Computed values

[r²SCAN+rVV10] Sc4SnBiTe2 in P2/m, No. 10: DOS(EF) (with SOC) = 0.31 per eV per atom
[r²SCAN+rVV10] OsSe2 in C2/m, No. 12: enthalpy of formation = -0.2 eV atom⁻¹ [experimental value: OsSe2 (cubic, Pa-3): formation enthalpy = -120.1 kJ/mol, or -0.4149 eV/atom (298 K)]
[DFT-PBEsol] Li2Pd2H3 in P4/mmm: modulus of rigidity (G) = 48 GPa, elastic modulus = 125 GPa
[DFT-HSE06] Pb_Ge at the GaAs/Ge(001) heterointerface, 1.55 × 10¹⁴ atoms per square centimeter: ΔE vs. main interface site (Ge site, Ge interior) = 0.21 eV, relative energy when substituting for Ge in the first Ge atomic layer (main interface site = 0) = 0.00 eV
[DFT-r2SCAN] corundum Al2O3, migration of the Cl_{O}–V_{O} pair, q=+1 (remark: At the highest saddle the closed shell isn't the lowest electronic state): migration energy in the (0 0 1) plane = 4.98 eV, peak energy of the highest guest-atom jump = 4.73 eV, upper-bound estimate of the three-dimensional migration energy barrier = 5.16 eV
[DFT-r2SCAN] LaRu4P12 in Im-3, No. 204: mass density = 5.75 g/cm3, energy above the convex hull of competing phases = -9 meV atom⁻¹, cohesive energy = 4.88 eV atom⁻¹, density of states at the Fermi level = 0.26 per eV per atom
[r²SCAN+rVV10] C15H15MnN5O4 in P-1, No. 2: Mn 3d orbital occupancy per atom = 5.2, Mn 3d-band center vs. VBM (occupied states) = -1.62 eV, C 2p orbital occupancy per atom = 2.6, C 2p-band center vs. VBM (occupied states) = -5.89 eV, O 2p orbital occupancy per atom = 4.7, O 2p-band center vs. VBM (occupied states) = -4.29 eV
[DFT-r2SCAN] Sr4PdO6 in R-3c, O 1s core level, reference: IrO2, in space group 136: BE relative to the VBM = 527.92 eV, core-level shift = -2.08 eV, core-level shift excluding final-state screening = -3.12 eV, relaxation contribution to the binding energy shift = 1.04 eV